With r2SCAN, we obtain for triclinic ThP4O12 [P-1] an E above hull of 0.0 meV/atom, a crystal binding energy relative to isolated atoms of 5.85 eV per atom, a volumetric mass density of 3.99 g cm⁻³ and an E_form (SOC) of -2.702 eV per atom. Experimentally, ThP4O12 (phase not stated) has a density of 4.08 g/cm³ (289.6 K).